First-principles data

DFT-PBE predicts that Si₂CGe (space group P3m1) has a unit-cell volume (4 atoms) of 61.79 Å³ and a volume per atom of 15.45 Å³.
DFT-PBE gives CdBi2 (space group I4122) a unit-cell volume of 434.6 Å³ and a number of formula units Z of 4.
DFT-PBEsol gives ZrAgGe (space group I4/mmm) a unit-cell volume of 215.1 Å³ and a number of formula units Z of 4.
DFT (LDA) predicts that Ru₃Co₂Al₅ (space group R-3m) has a unit-cell volume (hexagonal axes) of 366.5 Å³ and a number of formula units Z of 3.
r2SCAN+rVV10 predicts that orthorhombic SiS₂ has a unit-cell volume of 291.8 Å³ and a number of atoms in the cell of 12.
TM predicts that Ir2Si (space group Fm-3m) has a unit-cell volume of 175.3 Å³ and a number of atoms in the cell of 12.
GFN1-xTB (tight binding) predicts that skippenite (Bi2Se2Te) (space group R-3m) has a unit-cell volume (hexagonal axes, 15 atoms) of 409.5 Å³.
DFT-PBE gives Ta₇Mn₆C₈ (space group P6/m) a unit-cell volume of 237.1 Å³ and a number of formula units Z of 1.